Compound & Symmetry & Method & Result \\
\hline
RhSn2 & I4/mcm & PET-MAD (a learned potential that was trained on r2SCAN), at its own relaxed structure and not DFT's & conventional cell volume 236.6 Å³; number of formula units Z 4 \\
jadeite-type NaAlGe2O6 & C2/c & PBE & conventional cell volume 462.0 Å³; number of formula units Z 4 \\
InSiS$_3$ & C2/m & HSE06+D3(BJ) & conventional cell volume (20 atoms) 420.4 Å³ \\
lanthanum gold oxide LaAuO$_3$ & Ama2 & SevenNet-l3i5 (machine-learned potential) & conventional cell volume (Z = 4) 310.9 Å³; volume per atom 15.55 Å³ \\
scandium indium phosphide ScInP$_2$ & P4/mmm & rVV10 & conventional cell volume 82.78 Å³; number of formula units Z 1 \\
Ge$_3$Sn$_2$Pb$_3$ & Fmm2 & PBEsol & conventional cell volume (32 atoms) 1026 Å³ \\
Cs2NaMnBr6 & I4/mmm & r2SCAN+U & conventional cell volume 664.2 Å³; number of formula units Z 2 \\
FePt$_5$ intermetallic & Cmmm & r²SCAN & conventional cell volume (12 atoms) 178.8 Å³ \\
cesium copper gold sulfide Cs$_2$CuAuS$_4$ & Amm2 & r²SCAN & conventional cell volume 589.8 Å³; number of atoms in the cell 16; volume per atom 36.86 Å³ \\
cobalt palladium silicide CoPdSi$_2$ & P2$_1$ & PBEsol & conventional cell volume 97.34 Å³; number of formula units Z 2 \\
Na$_2$SiO$_3$ & Cmc2$_1$ & PBE & conventional cell volume 318.9 Å³; number of formula units Z 4 \\
L12 AuAg3 & Pm-3m & PBEsol & conventional cell volume (Z = 1) 66.84 Å³ \\
hafnium niobium oxide Hf$_3$NbO$_8$ & P$\bar{4}$m2 & PBE & conventional cell volume (12 atoms) 132.9 Å³ \\
SrAg$_2$GeS$_3$Se & P2$_1$ & HSE06 & conventional cell volume 379.2 Å³; number of atoms in the cell 16 \\
ThPaAl$_4$ intermetallic & F$\bar{4}$3m & r²SCAN & conventional cell volume (Z = 4) 491.5 Å³; volume per atom 20.48 Å³ \\
Pb$_6$C$_{24}$ClF$_{11}$ & P1 & r2SCAN+rVV10 & conventional cell volume (42 atoms) 560.7 Å³ \\